Computed values

TlErMo2O8 (P-3m1); DFT (r2SCAN) (remark: 4f levels left out); energy above hull: 26 meV/atom; density: 4.98 g/cm³; formation energy with spin-orbit coupling: -2.421 eV/atom